With Boltzmann equation in PET-MAD, on a structure that the potential relaxed and DFT didn't, we obtain for LaLuSc2O6 (Pmc21) (temperature: 300) a κL along the highest-κL direction (BTE, MLIP, 300 K) of 2.11 W m-1 K-1, a Boltzmann-transport lattice thermal conductivity κl along the poorest-conducting direction at 300 K from a machine-learned force field of 1.50 W m-1 K-1, a κph anisotropy ratio (max/min, 300 K, MLFF + BTE) of 1.41 and an average isotopically pure lattice thermal conductivity at 300 K (BTE, machine-learning potential) of 1.77 W m-1 K-1.